DFT results

* orthorhombic MgZrSb2 (Imm2, no. 44): r2SCAN+rVV10 average Bader volume of Mg 6.7 Å³, average Bader volume of Zr 16.3 Å³, average Bader volume of Sb 39.9 Å³
* trigonal NbNi2P2 (P-3m1, no. 164): r2SCAN meta-GGA (remark: metallic, and in good metals electrons carry most of the heat) ratio of bulk modulus to shear modulus 2.76, longitudinal acoustic velocity 6.55 km/s, transverse sound velocity 3.24 km/s, Debye-averaged speed of sound 3.64 km/s, θ_D 455 K, lower limit of lattice thermal conductivity 1.3 W/(m K)
* orthorhombic Sn4OSe3 (Pmn21, no. 31): r2SCAN+rVV10 electric field gradient V_zz at O -7.52 ×10²¹ V/m², EFG asymmetry parameter η at the O site 0.14, O quadrupolar coupling magnitude 4.65 MHz, highest zero-field quadrupole resonance frequency of the O nuclei 1.39 MHz
* ZrCo3As2 (C2/m): r2SCAN meta-GGA minimum cobalt–arsenic bond distance d_min 2.22 Å, minimum zirconium–arsenic bond distance d_min 2.81 Å, minimum zirconium–cobalt bond distance d_min 2.81 Å
* PtSi(100) [Pnma]/Na2PtO2(011) [Immm] stack: r2SCAN+rVV10 (remark: this method failed a lab check: work of separation) interface separation energy 1.20 J/m2
* Pu(BH4)2 (R-3m): r2SCAN meta-GGA H 1s electron count per atom (filled states) 0.9, occupied H 1s band centre relative to E_F -7.20 eV
* wurtzite AlN, Cl interstitial migration, 1+ charge state: r2SCAN meta-GGA 3D migration energy barrier E_m 1.49 eV
* ScSbTe3 (Pnma), electrons: HSE06 + spin-orbit coupling thermoelectric power (TEP) at 900 K with doping of 1e+18 per cubic centimetre -492 uV/K, thermoelectric power (TEP) at 900 K with doping of 1e+19 per cubic centimetre -419 uV/K, thermoelectric power (TEP) at 900 K with doping of 1e+20 per cubic centimetre -224 uV/K, thermoelectric power (TEP) at 900 K with doping of 1e+21 per cubic centimetre -56 uV/K